DFT results

La₂CeTbN₄ [P2/m, no. 10] by r2SCAN meta-GGA => energy above the ground-state hull 20 meV atom⁻¹, electronic DOS g(EF) 0.41 per eV per atom, bare Sommerfeld coefficient 7.76 mJ/(mol K²), crystal density 7.80 g cm⁻³
Nd₂Zn₆Ge₃ [P-62m, no. 189] by r2SCAN meta-GGA => energy above the ground-state hull 0.0 meV atom⁻¹, electronic DOS g(EF) 0.12 per eV per atom, bare Sommerfeld coefficient 3.2 mJ/(mol K²), crystal density 7.32 g cm⁻³
Sc5NiPd4 [P4/mmm] by r2SCAN meta-GGA => energy above the ground-state hull 4 meV atom⁻¹, atomisation energy per atom 4.94 eV atom⁻¹, electronic DOS g(EF) 0.60 per eV per atom, bare Sommerfeld coefficient 14.1 mJ/(mol K²), crystal density 6.76 g cm⁻³
Ti₄CN [P2/m, no. 10] by r2SCAN meta-GGA => energy above the ground-state hull 42 meV atom⁻¹, atomisation energy per atom 6.26 eV atom⁻¹, electronic DOS g(EF) 0.71 per eV per atom, bare Sommerfeld coefficient 10.08 mJ/(mol K²), crystal density 4.71 g cm⁻³
IrCu₄Zn₃ [Immm, no. 71] by r2SCAN meta-GGA => energy above the ground-state hull 14 meV atom⁻¹, atomisation energy per atom 3.53 eV atom⁻¹, electronic DOS g(EF) 0.27 per eV per atom, bare Sommerfeld coefficient 5.12 mJ/(mol K²), crystal density 10.66 g cm⁻³, E_form (SOC) -0.135 eV atom⁻¹
GdAl [Cmcm, no. 63] by r2SCAN meta-GGA => energy above the ground-state hull 30 meV atom⁻¹, atomisation energy per atom 4.25 eV atom⁻¹, electronic DOS g(EF) 0.38 per eV per atom, bare Sommerfeld coefficient 1.78 mJ/(mol K²), crystal density 6.40 g cm⁻³ [lab value: GdAl (rhombic, Pbcm): density 6.374 g/cm³ (X-ray density)]
Y₂MgNi [P4/mmm, no. 123] by r2SCAN meta-GGA => energy above the ground-state hull 34 meV atom⁻¹, atomisation energy per atom 3.86 eV atom⁻¹, electronic DOS g(EF) 0.67 per eV per atom, bare Sommerfeld coefficient 6.32 mJ/(mol K²), crystal density 4.61 g cm⁻³
LaPt₄Sn₂ [I4/mcm, no. 140] by r2SCAN meta-GGA => energy above the ground-state hull 97 meV atom⁻¹, atomisation energy per atom 5.51 eV atom⁻¹, electronic DOS g(EF) 0.33 per eV per atom, bare Sommerfeld coefficient 5.46 mJ/(mol K²), crystal density 13.52 g cm⁻³, E_form (SOC) -0.732 eV atom⁻¹
Sc₈PdAg₂ [C2/m, no. 12] by r2SCAN meta-GGA => energy above the ground-state hull 58 meV atom⁻¹, atomisation energy per atom 4.07 eV atom⁻¹, electronic DOS g(EF) 0.57 per eV per atom, bare Sommerfeld coefficient 14.7 mJ/(mol K²), crystal density 4.71 g cm⁻³
AgV₄Se₈ [C2/m, no. 12] by r2SCAN meta-GGA => energy above the ground-state hull 5 meV atom⁻¹, atomisation energy per atom 4.01 eV atom⁻¹, electronic DOS g(EF) 0.27 per eV per atom, bare Sommerfeld coefficient 8.2 mJ/(mol K²), crystal density 5.60 g cm⁻³
Zr₃Zn₂Ga₄ [C2/m, no. 12] by r2SCAN meta-GGA => energy above the ground-state hull 23 meV atom⁻¹, atomisation energy per atom 4.06 eV atom⁻¹, electronic DOS g(EF) 0.26 per eV per atom, bare Sommerfeld coefficient 5.49 mJ/(mol K²), crystal density 7.34 g cm⁻³
Zr₆MnSe₂ [P-62m, no. 189] by r2SCAN meta-GGA => energy above the ground-state hull 46 meV atom⁻¹, atomisation energy per atom 5.40 eV atom⁻¹, electronic DOS g(EF) 0.63 per eV per atom, bare Sommerfeld coefficient 13.32 mJ/(mol K²), crystal density 7.11 g cm⁻³
ordered Hf₀.₅Ti₀.₅Ta₀.₅Nb₀.₅ [P4mm, no. 99] by r2SCAN meta-GGA => energy above the ground-state hull 67 meV atom⁻¹, atomisation energy per atom 6.30 eV atom⁻¹, electronic DOS g(EF) 1.14 per eV per atom, bare Sommerfeld coefficient 5.36 mJ/(mol K²), crystal density 10.91 g cm⁻³, E_form (SOC) 0.054 eV atom⁻¹
TiNbPt₂ [P4/mmm, no. 123] by r2SCAN meta-GGA => energy above the ground-state hull 13 meV atom⁻¹, atomisation energy per atom 6.46 eV atom⁻¹, electronic DOS g(EF) 0.63 per eV per atom, bare Sommerfeld coefficient 5.92 mJ/(mol K²), crystal density 13.99 g cm⁻³, E_form (SOC) -0.839 eV atom⁻¹
La₂CuAg₃Al₄ [P-4m2, no. 115] by r2SCAN meta-GGA => energy above the ground-state hull 52 meV atom⁻¹, atomisation energy per atom 3.84 eV atom⁻¹, electronic DOS g(EF) 0.61 per eV per atom, bare Sommerfeld coefficient 14.4 mJ/(mol K²), crystal density 6.18 g cm⁻³
LaPt₂Zn [R-3m, no. 166] by r2SCAN meta-GGA => energy above the ground-state hull 25 meV atom⁻¹, atomisation energy per atom 5.19 eV atom⁻¹, electronic DOS g(EF) 0.29 per eV per atom, bare Sommerfeld coefficient 2.76 mJ/(mol K²), crystal density 11.93 g cm⁻³, E_form (SOC) -0.956 eV atom⁻¹
TaW7 [Im-3m] by r2SCAN meta-GGA => energy above the ground-state hull 2 meV atom⁻¹, atomisation energy per atom 8.02 eV atom⁻¹, electronic DOS g(EF) 0.36 per eV per atom, bare Sommerfeld coefficient 6.80 mJ/(mol K²), crystal density 18.94 g cm⁻³, E_form (SOC) -0.057 eV atom⁻¹
La₄Co₃Cu [Pmm2, no. 25] by r2SCAN meta-GGA => energy above the ground-state hull 82 meV atom⁻¹, atomisation energy per atom 4.24 eV atom⁻¹, electronic DOS g(EF) 0.86 per eV per atom, bare Sommerfeld coefficient 16.24 mJ/(mol K²), crystal density 7.20 g cm⁻³
Sc3Fe2Si3 [Cmcm] by r2SCAN meta-GGA => energy above the ground-state hull 4 meV atom⁻¹, atomisation energy per atom 5.10 eV atom⁻¹, electronic DOS g(EF) 0.35 per eV per atom, bare Sommerfeld coefficient 6.64 mJ/(mol K²), crystal density 4.29 g cm⁻³
Sc2MgRu [P4/mmm] by r2SCAN meta-GGA => energy above the ground-state hull 0.0 meV atom⁻¹, atomisation energy per atom 4.44 eV atom⁻¹, electronic DOS g(EF) 0.41 per eV per atom, bare Sommerfeld coefficient 3.84 mJ/(mol K²), crystal density 4.42 g cm⁻³
Y₅P₄Se [C2/m, no. 12] by r2SCAN meta-GGA => energy above the ground-state hull 0.0 meV atom⁻¹, atomisation energy per atom 5.64 eV atom⁻¹, electronic DOS g(EF) 0.18 per eV per atom, bare Sommerfeld coefficient 4.3 mJ/(mol K²), crystal density 4.66 g cm⁻³
TiAl [Pmma, no. 51] by r2SCAN meta-GGA => energy above the ground-state hull 27 meV atom⁻¹, atomisation energy per atom 4.55 eV atom⁻¹, electronic DOS g(EF) 0.54 per eV per atom, bare Sommerfeld coefficient 2.56 mJ/(mol K²), crystal density 3.84 g cm⁻³ [lab value: TiAl (L1_0, P4/mmm): cohesive energy 4.51 eV per atom; TiAl (P4/mmm): density 3.91 g/cm³]
Ni5IrZn6 [Cmmm] by r2SCAN meta-GGA => energy above the ground-state hull 3 meV atom⁻¹, atomisation energy per atom 3.52 eV atom⁻¹, electronic DOS g(EF) 0.42 per eV per atom, bare Sommerfeld coefficient 11.8 mJ/(mol K²), crystal density 10.17 g cm⁻³, E_form (SOC) -0.249 eV atom⁻¹
Cs₇Np₃O₆Cl₁₂ [I-43d, no. 220] by r2SCAN+rVV10 => energy above the ground-state hull 0.0 meV atom⁻¹, atomisation energy per atom 4.43 eV atom⁻¹, electronic DOS g(EF) 0.54 per eV per atom, bare Sommerfeld coefficient 35.8 mJ/(mol K²), crystal density 4.36 g cm⁻³